Compound & Space group & Theory & Remark & Result \\
\hline
monoclinic Pb$_{3}$TiO$_{5}$ & No. 4 & r²SCAN & signs depend on the cell's orientation & lattice contribution to the linear electro-optic coefficient r$_{43}$ -2.17 pm/V; lattice contribution to the linear electro-optic coefficient r$_{32}$ -2.05 pm/V; lattice contribution to the linear electro-optic coefficient r$_{22}$ 0.84 pm/V; lattice contribution to the linear electro-optic coefficient r$_{41}$ -1.05 pm/V; lattice contribution to the linear electro-optic coefficient r$_{63}$ -0.13 pm/V; lattice contribution to the linear electro-optic coefficient r$_{12}$ 0.27 pm/V \\
triclinic Ag$_{2}$CdZn$_{3}$Ga$_{2}$S$_{8}$ & No. 1 & r²SCAN & signs depend on the cell's orientation & lattice contribution to the linear electro-optic coefficient r$_{11}$ -0.94 pm/V; lattice contribution to the linear electro-optic coefficient r$_{31}$ 0.66 pm/V; lattice contribution to the linear electro-optic coefficient r$_{21}$ 0.58 pm/V; lattice contribution to the linear electro-optic coefficient r$_{62}$ 0.56 pm/V; lattice contribution to the linear electro-optic coefficient r$_{53}$ 0.52 pm/V; lattice contribution to the linear electro-optic coefficient r$_{23}$ 0.02 pm/V \\